At the PBEsol+DMFT level, monoclinic Ti₂BrCl₃I₂ (Pm) (remark: doubtful: the cells may differ in a second way, such as a distortion that only some of them made, so their differences needn't come from the stated change) shows an electronic specific heat coefficient of 38.248 mJ/(mol K²).
At the PBEsol+DMFT level, γ′-Ni₃Al (Pm-3m) (biaxially strained by +1.2% in the (110) plane) shows an electronic specific heat coefficient of 21.700 mJ/(mol K²). In the lab, unstrained Ni3Al (Cu3Au type, Pm-3m) shows a Sommerfeld coefficient of 10.74 ×10⁻⁴ k_B/K per atom (zero field, fit with T^2 ln T spin-fluctuation term, heat capacity).
According to PBEsol+DMFT, Ba2TiMoO6 (Fm-3m) has an electronic specific heat coefficient of 31.02 mJ/(mol K²).
According to PBEsol+DMFT, tetragonal Nb₂Si₂BiSb (P4mm) has an electronic specific heat coefficient of 3.666 mJ/(mol K²).
At the PBEsol+DMFT level, tetragonal calcium iron nickel silicide (CaFeNiSi₂) (I-4m2) (biaxially strained by -2% in the (001) plane) shows an electronic specific heat coefficient of 6.105 mJ/(mol K²).
At the PBEsol+DMFT level, ZrMoSe3Te (P3m1) shows an electronic specific heat coefficient of 5.100 mJ/(mol K²).
According to PBEsol+DMFT, α-Sr₂VO₄ (I4/mmm) (biaxially strained by +0.8% in the (100) plane) has an electronic specific heat coefficient of 33.852 mJ/(mol K²).
At the PBEsol+DMFT level, a (0001) thin film of intermetallic TiCo₃ (thickness ~8 Å, Pt replacing the outermost Ti atoms) shows an electronic specific heat coefficient of 36.220 mJ/(mol K²).
According to PBEsol+DMFT, trigonal PtTiTe₃S (P3m1) has an electronic specific heat coefficient of 14.532 mJ/(mol K²).
According to PBEsol+DMFT, CoPt2 (Immm) has an electronic specific heat coefficient of 45.12 mJ/(mol K²).
According to PBEsol+DMFT, HfTi2In (P4/mmm) has an electronic specific heat coefficient of 11.472 mJ/(mol K²).
According to PBEsol+DMFT, orthorhombic intermetallic Zr₂Co₂Ag (Immm) has an electronic specific heat coefficient of 13.345 mJ/(mol K²).
According to PBEsol+DMFT, Ta3NbFe4Co4Ga4 (P-43m) (at 2 GPa) has an electronic specific heat coefficient of 92.46 mJ/(mol K²).
According to PBEsol+DMFT, rhombohedral VTi₃C₃N (R3m) has an electronic specific heat coefficient of 7.024 mJ/(mol K²).
At the PBEsol+DMFT level, monoclinic intermetallic AuNi₃Sn₃ (Cm) shows an electronic specific heat coefficient of 8.512 mJ/(mol K²).
According to PBEsol+DMFT, rhombohedral V₅C₃P₂ (R-3m) (constrained to the Ti₅C₃P₂ lattice) has an electronic specific heat coefficient of 23.56 mJ/(mol K²).